Computed values

Q: What does DFT (r2SCAN) give for hexagonal Ti₂Hf (space group P6/mmm)?
A: The ΔHf is 0.0 eV per atom.

Task: estimate the DFT-PBEsol result for MnCuCoAl (space group F-43m).
Answer: ΔHf -0.2 eV per atom

Q: What does RPA@r2SCAN give for kesterite CuLi₂PS₄?
A: The ΔHf is -0.9 eV per atom.

Task: estimate the r2SCAN+rVV10 result for TlAsTe2 (space group R-3m).
Answer: ΔHf -0.1 eV per atom

Q: What does r2SCAN+U give for 2H-NiCsF₃?
A: The ΔHf is -2.6 eV per atom.

Task: estimate the DFT (r2SCAN) result for K5Eu2Si4O13F (space group P21/m).
Answer: ΔHf -2.9 eV per atom

Q: What does DFT (r2SCAN) give for Ti3V3Ga2 (space group Pmm2)?
A: The ΔHf is -0.3 eV per atom.

Task: estimate the optB88-vdW result for Sc₂CdS₄ thiospinel.
Answer: ΔHf -1.7 eV per atom